{"compound": "zircon-type cerium(IV) orthosilicate", "method": "DFT-r2SCAN", "cell volume [Å³]": 305.0, "number of atoms in the cell": 24}
{"compound": "As₂GaIn₂P", "space_group": "Pm, #6", "method": "DFT-PBEsol", "volume of the unit cell (Z = 2) [Å³]": 303.9}
{"compound": "Fe₅GaSi₂", "space_group": "I4/mmm, #139", "method": "DFT (LDA)", "unit cell volume [Å³]": 164.6, "number of formula units Z": 2, "volume per atom [Å³]": 10.29}
{"compound": "HfMnNi₂", "space_group": "Fm3̄m, #225", "method": "DFT-r2SCAN", "conventional cell volume [Å³]": 226.2, "number of formula units Z": 4, "volume per atom [Å³]": 14.14}
{"compound": "AgPd₂Si", "space_group": "P4/mmm, #123", "method": "DFT-r2SCAN", "unit cell volume [Å³]": 59.36, "number of formula units Z": 1}
{"compound": "CuAu-ordered InGaP2", "space_group": "P-4m2", "method": "MACE-MPA-0 (machine-learned potential)", "unit-cell volume (4 atoms) [Å³]": 95.10}
{"compound": "BiCdLi", "space_group": "Pnma, #62", "method": "r2SCAN+D4", "unit cell volume (12 atoms) [Å³]": 319.2}
{"compound": "antifluorite Mg2Ge", "space_group": "Fm-3m", "method": "OFR2", "unit cell volume [Å³]": 252.2, "number of formula units Z": 4}
{"compound": "Br₅Cs₄K", "space_group": "P4/mmm, #123", "method": "r2SCAN+rVV10", "cell volume [Å³]": 370.7, "number of formula units Z": 1, "volume per atom [Å³]": 37.07}
{"compound": "PbSeTeZn", "space_group": "R3m, #160", "method": "DFT (LDA)", "volume of the unit cell (hexagonal axes) [Å³]": 382.2, "number of formula units Z": 3}
{"compound": "AsBGaP", "space_group": "R3m, #160", "method": "DFT (LDA)", "cell volume (hexagonal axes) [Å³]": 197.0, "number of formula units Z": 3}
{"compound": "ScSiO3", "space_group": "C2/m", "method": "DFT-r2SCAN", "unit cell volume [Å³]": 236.4, "number of formula units Z": 4, "volume per atom [Å³]": 11.82}